Calculated properties

RbPtPb (space group #12) was studied in r2SCAN, where its average Bader charge of Rb equals 0.74 e, its average Bader charge of Pt equals -0.79 e and its average Bader charge of Pb equals 0.05 e. Within r²SCAN+rVV10, amorphous Al74B26 oxide (remark: a learned potential made the glass) is found to have an average BEC of Al of 2.79 e, an average BEC of B of 2.24 e and an average BEC of O of -1.76 e. Within r2SCAN, V2RhIr (space group #38) is found to have a ρ × λ (worst axis) of 23.9 ×10⁻¹⁶ Ω m². hexagonal perovskite Ba5Ta4O15 was studied in r²SCAN, without spin-orbit coupling, over all directions, where its electron effective mass equals 1.36 m0. Within r2SCAN, Ni5IrCu2 (space group #71) is found to have an unsigned on-site spin magnetic moment (Ni, w/ SOC) of 0.65 Bohr magnetons, an unsigned on-site spin magnetic moment (Ir, w/ SOC) of 0.57 Bohr magnetons and a net spin magnetic moment including spin–orbit interaction of 3.61 μB per formula unit. HgZn4S4Se (space group Imm2) was studied in r2SCAN, where its volume per atom equals 21.4 Å3/atom. Within r²SCAN with HSE06 band edges, Y at the Ce position in CeHf3O8 (space group #2) is found to have a (0/-1) thermodynamic transition level above the valence band edge of 0.94 eV and a (0/-1) thermodynamic transition level below the conduction band edge of 2.99 eV. CuIn3P2Te2 (space group #115) was studied in r²SCAN+rVV10, where its average on-site force constant of Cu equals 74 N/m, its average on-site force constant of In equals 131 N/m, its average on-site force constant of P equals 155 N/m and its average on-site force constant of Te equals 132 N/m. Within r2SCAN, YCr2Si2 (space group #139) is found to have a r.m.s. amplitude of thermal vibration of Y along the c-axis at T = 298 K of 0.071 Å, an Y RMS displacement ⊥ c at 298 K of 0.067 Å, a r.m.s. amplitude of thermal vibration of Cr along the c-axis at T = 298 K of 0.063 Å, a Cr RMS displacement ⊥ c at 298 K of 0.077 Å, a r.m.s. amplitude of thermal vibration of Si along the c-axis at T = 298 K of 0.071 Å and a Si RMS displacement ⊥ c at 298 K of 0.074 Å. PaHTeBr (space group #160) was studied in r²SCAN+rVV10, where its Vzz at the H nucleus equals -0.44 ×10²¹ V/m², its EFG asymmetry parameter η at the H site equals 0.00, its H NQCC (absolute value) equals 0.030 MHz, its highest H NQR frequency equals 0.023 MHz, its Vzz at the Te nucleus equals 2.05 ×10²¹ V/m² and its EFG asymmetry parameter η at the Te site equals 0.00. Within PBEsol, a neutral Si vacancy in Li2SiTeO6 (space group R3) (70-atom cell) (remark: doubtful: the cell isn't fully relaxed) is found to have a calculated widest DOS gap near the Fermi level EF of 2.551 eV and a calculated energy of the lowest unoccupied state relative to the highest occupied state of 0.000 eV. Pm-3m TmTl(110) on P4mm PbTiO3(100) was studied in r²SCAN+rVV10 (remark: this method failed a lab check: work of separation), where its W_sep equals 2.75 J/m^2. CsCuIBr6 (space group P1) was studied in r²SCAN+rVV10 shifted to the HSE06 gap, where its principal index of refraction at λ = 589 nm with vibration direction 43° from c equals 2.00, its refractive index at 589 nm for light polarized at 39° to b equals 2.77 and its principal index of refraction at λ = 589 nm with vibration direction 48° from c equals 3.11. La4Al13 (space group #12) was studied in r2SCAN, where its La 5d partial density of states at the Fermi level per eV per La atom equals 0.44, its La 4f partial density of states at the Fermi level per eV per La atom equals 0.063 and its Al 3p partial density of states at the Fermi level per eV per Al atom equals 0.17. Within r2SCAN, MgTiAl2 (space group #123) is found to have a Ti 3d orbital occupancy per atom of 3.2, a barycentre of the filled part of the Ti 3d band referenced to the Fermi energy of -1.71 eV, an Al 3p orbital occupancy per atom of 2.6 and a barycentre of the filled part of the Al 3p band referenced to the Fermi energy of -3.33 eV. Within r2SCAN, Ta5Rh4Pd (space group #123) is found to have an ε1 at 633 nm of 2.5 and an imaginary dielectric function ε2(633 nm) of 24. Co2NiZnC (space group #123) was studied in r²SCAN + spin-orbit coupling, where its orbital moment per Co atom (M ∥ a) equals 0.053 Bohr magnetons. In6S7 (space group #11) (absolute temperature 300 K) was studied in r2SCAN, where its a-axis lattice thermal conductivity equals 0.56 W/m·K, its lattice contribution to the b-axis thermal conductivity equals 1.0 W/m·K and its lattice thermal conductivity κl in the c direction equals 0.44 W/m·K. Ag(110) (Fm-3m) on a HfGeTe4(010) (Cmc21) substrate was studied in r²SCAN+rVV10 with HSE06 band edges (remark: this method failed a lab check: a barrier's change between two metals on one substrate), where its electron Schottky barrier equals 0.624 eV and its hole Schottky barrier equals 0.0282 eV. Within PBEsol+DMFT at 600 K with a fixed double counting, NiPd2Ag (space group P4/mmm) (double counting: fixed, bands: pbesol, kelvin: 600) is found to have a spectral weight on magnetic ions normalised to the total at the poorer edge of the DMFT energy gap, assigned 0 if there is no gap or a broad band sets it of 0.00 %. C10H14O5 (space group #2) was studied in r²SCAN + spin-orbit coupling, where its VB spin splitting equals 0.00 meV, its valence-band spin-splitting strength αv equals 0.00 eV Å, its spin splitting of the conduction band equals 0.00 meV and its CB spin-splitting coefficient α equals 0.00 eV Å. C10H8CdClN3O2 (space group P-1) was studied in r²SCAN+rVV10, where its density of states effective mass for electrons equals 3.5 m0, its CB effective density of states at 300 K equals 1.7e+20 per cm³, its energy difference between the first and second conduction bands equals 0.34 eV, its effective mass (holes) equals 3.3 m0, its m*_DOS,h equals 3.3 m0 and its effective density of states in the valence band at 300 K equals 1.5e+20 per cm³. Rb2BiPuSe4 (space group #10) was studied in r²SCAN+rVV10, where its ΔHf equals -1.37 eV/atom. Within r²SCAN+rVV10 with HSE06 band edges, the InGaSb2(100) (P-4m2) [zincblende (110)]/ScNiBi(110) (F-43m) heterointerface is found to have a band offset VBM(InGaSb2) − VBM(ScNiBi) of -0.53 eV and a band offset CBM(InGaSb2) − CBM(ScNiBi) of -0.62 eV.